Calculated properties

formula	space group	method	result
Ag2 Au1 In2	Aea2	PET-OMAD-S (machine-learned potential)	unit-cell volume 411.3 Å³; number of formula units Z 4
Cd1 Cs3 K1 Se3	P31c	r2SCAN+rVV10	unit cell volume (Z = 2) 623.8 Å³; volume per atom 38.99 Å³
Au1 Cu1 Sn2	Pnnm	PBE	conventional cell volume 173.3 Å³; number of atoms in the cell 8
Al2 Co1 Ir1	Fm3̄m	PBEsol	conventional cell volume 198.9 Å³; number of atoms in the cell 16
Al4 La1 Sc1	R3̄m	r²SCAN	volume of the unit cell (hexagonal axes) 734.4 Å³; number of atoms in the cell 36
WO2	I41/amd	r²SCAN	unit-cell volume (Z = 4) 130.0 Å³
Co2TaAl3	Cmmm	HISS	volume of the unit cell (12 atoms) 158.0 Å³
Be1 Cs2 P2	Cmc2₁	r²SCAN	volume of the unit cell (20 atoms) 579.2 Å³; volume per atom 28.96 Å³
C1 Mn3 Zn1	Pm3̄m	mBEEF	cell volume (5 atoms) 62.92 Å³
In1 La2 N2 Sb1	R3m	HSE06	cell volume V (hexagonal axes, 18 atoms) 430.6 Å³
ordered Ge₀.₅Si₀.₅O₂	Cmmm	PBE	volume of the unit cell 107.1 Å³; number of atoms in the cell 12; volume per atom 8.926 Å³
TlHF2	I4/mcm	r2SCAN+rVV10	cell volume (Z = 4) 237.1 Å³
Ba3 Cu1 Fe2 O8	Pmmm	r²SCAN	unit cell volume (14 atoms) 183.3 Å³
YBi3O6	Pmn21	r²SCAN	unit-cell volume (20 atoms) 335.8 Å³
AgAlSe2	P3m1	HSE06	conventional cell volume 85.58 Å³; number of formula units Z 1
CsBa5Ta4Nb2O18	P4/mmm	r²SCAN	unit-cell volume 412.8 Å³; number of formula units Z 1
B2 Be1 O6 Sn1	R3̄	HSE06	cell volume (hexagonal axes, 30 atoms) 252.9 Å³; volume per atom 8.430 Å³
Br1 C8 Sc6 Ta3	P6₃/mmc	r²SCAN	cell volume V 463.3 Å³; number of atoms in the cell 36
Ge2 Pd1 Pt3 Si2	Pm	MACE-MPA-0 (machine-learned potential)	unit-cell volume 127.1 Å³; number of atoms in the cell 8
K1 O2 Sc1	P6₃/mmc	r2SCAN+D3(BJ)	unit cell volume 107.5 Å³; number of atoms in the cell 8
B1 scandium mononitride	-	TPSS	volume of the unit cell 91.79 Å³; number of formula units Z 4; volume per atom 11.47 Å³
Cr1 Ta3	Immm	HISS	unit cell volume 132.0 Å³; number of formula units Z 2
CuInSn	R-3m	r²SCAN	volume of the conventional unit cell (hexagonal axes) 384.6 Å³; number of formula units Z 6; volume per atom 21.37 Å³
Cl6 Cr1 Cs2 Sn1	I4/mmm	HSE06	unit cell volume 618.2 Å³; number of atoms in the cell 20; volume per atom 30.91 Å³